Q: What does PBEsol give for W₂Ga₃ (space group P1̄, #2) (remark: doubtful: it relaxed to a cell whose proportions differ from the given one's by over 8%)?
A: The cell volume V (Z = 1) is 75.48 Å³.

Task: estimate the MACE-MPA-0 (machine-learned potential) result for HgO (space group P6₃mc, #186) (remark: doubtful: it relaxed to a cell whose proportions differ from the given one's by over 8%).
Answer: cell volume (Z = 4) 149.6 Å³

Q: What does PET-MAD-S 1.6 (machine-learned potential) give for Pb₂SSe (space group P4/mmm, #123)?
A: The cell volume is 112.6 Å³ and the number of formula units Z is 1.

Task: estimate the PBEsol result for SrZn2P2 (space group P-3m1).
Answer: unit cell volume (5 atoms) 99.14 Å³

Task: estimate the r²SCAN result for PrRhGe₃ (space group I4mm, #107).
Answer: volume of the conventional unit cell (10 atoms) 196.1 Å³

Task: estimate the r²SCAN result for LiIn₂BiSe₂ (space group I4̄m2, #119).
Answer: unit cell volume (Z = 2) 360.8 Å³

Q: What does r²SCANh give for Ca8In15SbO32 (space group R-3m)?
A: The cell volume V (hexagonal axes) is 2399 Å³ and the number of atoms in the cell is 168.

Task: estimate the r²SCAN+rVV10 result for YCoWO₆ (space group Pna2₁, #33).
Answer: volume of the unit cell (36 atoms) 392.4 Å³